First-principles data

When NbAuSn$_{2}$ (space group Pmma, No. 51) is calculated with r²SCAN, the calculated density is 9.60 g/cm^3, the energy above the convex hull of competing phases is 228 meV atom⁻¹, the E$_{coh}$ per atom is 4.02 eV atom⁻¹ and the DOS at the Fermi level is 0.53 per eV per atom. We ran r²SCAN on SrSnF$_{6}$ (space group R$\bar{3}$, No. 148) and found that its calculated density is 5.047 g/cm^3, its average nearest-neighbor distance ⟨d$_{NN}$⟩ is 2.060 Å, its lattice constant a is 7.150 Å, its lattice parameter c is 7.142 Å and its mean distance between the strontium site and the 12 closest atoms is 2.730 Å. We ran r2SCAN+rVV10 on amorphous Hf–Si–Nb–O (18.8 at.% Hf, 8.1 at.% Si, 5.5 at.% Nb and 67.6 at.% O) (remark: a learned potential made the glass) and found that its mass density (ρ) is 6.527 g/cm^3, its Young's modulus is 101.103 GPa, its cation coordination number (mean) is 5.513, its average nearest-neighbor bond length is 1.983 Å and its formation energy is -3.343 eV atom⁻¹. When La$_{2}$NiIr$_{3}$Si$_{4}$ (space group P$\bar{4}$m2, No. 115) is calculated with r²SCAN, the calculated density is 9.78 g/cm^3.